{"compound": "Ga2Te2Se", "space_group": "Cc", "method": "r2SCAN+rVV10 and r2SCAN", "maximum e33 over all directions [C/m²]": 0.27, "max. longitudinal piezo coefficient d [pC/N]": 4.9, "maximum piezoelectric strain constant in shear [pC/N]": 8.2, "magnitude of the hydrostatic piezoelectric coefficient dh [pC/N]": 4.4, "highest longitudinal piezoelectric coefficient g [mV m/N]": 40.9, "max. thickness-mode k² [%]": 0.8}
{"compound": "CaCoTeO6", "space_group": "C2", "method": "r2SCAN+U and HSE06", "maximum e33 over all directions [C/m²]": 0.37, "max. longitudinal piezo coefficient d [pC/N]": 2.3, "maximum piezoelectric strain constant in shear [pC/N]": 5.1, "magnitude of the hydrostatic piezoelectric coefficient dh [pC/N]": 0.4, "highest longitudinal piezoelectric coefficient g [mV m/N]": 20.8, "max. thickness-mode k² [%]": 0.5}